Q: What does r2SCAN+rVV10 give for NbClF8 in Pcca?
A: The energy above hull (E_hull) is 0.0 meV atom⁻¹, the cohesive energy is 3.83 eV/atom and the density is 3.23 g/cm^3.

Q: What does r2SCAN+U give for the cerium plutonium oxide CePu4O10 in I4/mmm, no. 139?
A: The energy above hull (E_hull) is 2 meV atom⁻¹ and the density is 10.68 g/cm^3.

Q: What does r²SCAN give for the thallium scandium fluoride TlScF4 in C2/c, no. 15?
A: The energy above hull (E_hull) is 0.0 meV atom⁻¹, the cohesive energy is 5.11 eV/atom, the density is 5.50 g/cm^3 and the formation energy per atom including spin-orbit coupling is -3.473 eV/atom.

Q: What does r²SCAN give for RbLiGeF6 in P312, no. 149?
A: The energy above hull (E_hull) is 14 meV atom⁻¹, the cohesive energy is 4.25 eV/atom and the density is 3.34 g/cm^3.